compound, space group, system, theory, result, observed
AlB2, P6/mmm, -, GGA-PBEsol, mean coefficient of linear thermal expansion at room temperature 9.255 ×10⁻⁶ K⁻¹; mean Gruneisen parameter ⟨γ⟩ (300 K) 1.628; constant-pressure heat capacity (Cp) at room temperature 48.78 J/(mol K); standard entropy at 298.15 K 35.94 J/(mol K), "heat capacity 43.64 J/(mol K) (AlB2 type), standard entropy 34.73 J/(mol K) (298.15 K)"
rocksalt CaSe, Fm-3m, -, LDA, mean coefficient of linear thermal expansion at room temperature 13.64 ×10⁻⁶ K⁻¹; mean Gruneisen parameter ⟨γ⟩ (300 K) 1.454; constant-pressure heat capacity (Cp) at room temperature 48.22 J/(mol K); standard entropy at 298.15 K 67.94 J/(mol K), "heat capacity 11.5 cal/(mol K) (298.15 K), standard entropy 67 J/(mol K) (single crystal, 298 K)"
monoclinic Li2NiO3, C2/m, -, "r²SCAN+U, harmonic, at constant volume", vibrational heat capacity Cv at 298 K from r2SCAN+U harmonic phonons 105.0 J/(mol K), -
hexagonal Sr3Mg3CuHg2, P-62m, -, "a learned potential, quasi-harmonic to first order, at constant pressure, on a structure that the potential relaxed and DFT didn't", constant-pressure heat capacity at room temperature from a machine-learning potential 228.6 J/(mol K), -
orthorhombic YbNiIn4, Cmcm, -, "r²SCAN, harmonic", "r2SCAN vibrational entropy at 298 K 264.6 J/(mol K); minimum r2SCAN phonon frequency at cell-doubling zone-boundary points (negative if imaginary) 29 cm⁻¹; r2SCAN wavenumber of the highest optical mode at Γ excluding the non-analytical term 216 cm⁻¹; average phonon frequency ⟨ω⟩ calculated with r2SCAN 109 cm⁻¹; vibrational zero-point energy at the r²SCAN level 20.2 meV per atom; r2SCAN imaginary soft-mode frequency (most negative value, 0 if none) 0 cm⁻¹", -
monoclinic ordered Ta0.5Nb0.5P, Pc, -, PET-OMAD-S (machine-learned potential), mean coefficient of linear thermal expansion at room temperature 6.371 ×10⁻⁶ K⁻¹; mean Gruneisen parameter ⟨γ⟩ (300 K) 1.544; constant-pressure heat capacity (Cp) at room temperature 43.66 J/(mol K); standard entropy at 298.15 K 48.00 J/(mol K), -
monoclinic Li2RuO3, C2/m, -, PBEsol+DMFT at 600 K, "DMFT magnetic-ion character of the band-edge states (lesser of the two edge values, 0 if there is no gap or a broad band defines it) 0.0 %; electronic heat capacity coefficient by DMFT 36.6 mJ/(mol K²)", -
SiC, P-6m2, -, GGA-PBEsol, standard entropy at 298.15 K 19.536 J/(mol K), SiC (phase not stated): standard entropy 16.61 J/(mol K) (298.15 K)
GeSi3, P-4m2, -, GGA-PBEsol, lowest zone-center optical phonon frequency (negative if imaginary) 116.9 cm⁻¹; mean coefficient of linear thermal expansion at room temperature 3.171 ×10⁻⁶ K⁻¹; in-plane (⊥ c) coefficient of linear thermal expansion at room temperature 3.110 ×10⁻⁶ K⁻¹; linear thermal expansion coefficient parallel to the c axis at room temperature 3.292 ×10⁻⁶ K⁻¹; mean Gruneisen parameter ⟨γ⟩ (300 K) 0.498; constant-pressure heat capacity (Cp) at room temperature 83.20 J/(mol K), -
hexagonal Sr2Pd2GeP, P-6m2, -, "PET-MAD, harmonic (on a structure that the potential relaxed and DFT didn't)", "ω_upper/ω_lower of the lowest phonon gap (MLIP, 1 if none) 1.04; ZPE (MLIP) 25.5 meV per atom; vibrational entropy at 298 K by a learned potential 232.8 J/(mol K); harmonic vibrational heat capacity at T = 298 K using a machine-learning force field (MLFF) 143.4 J/(mol K)", -
orthorhombic ScTiO3, Pnma, -, "r²SCAN+U, harmonic", "ratio of upper to lower edge of the lowest phonon band gap (r2SCAN+U, 1 if no gap) 1; zero-point energy (r2SCAN+U) 66.7 meV per atom; vibrational entropy at 298 K (r2SCAN+U) 90.5 J/(mol K)", -
rhombohedral KIrTe2, R-3m, temperature: 300, "PET-OMat, anharmonic (SCPH), at 300 K, on a structure that the potential relaxed and DFT didn't", "equilibrium volume at room temperature (SCPH, MLIP) 29.24 Å³/atom; lattice vibrational entropy at room temperature (SCPH, ML force field) 163.2 J/(mol K)", -